| formula | symmetry | method | degree of spin polarisation at the Fermi energy [%] |
|---|---|---|---|
| hexagonal manganese ruthenium phosphide (MnRuP) | P-62m | r2SCAN | -62 |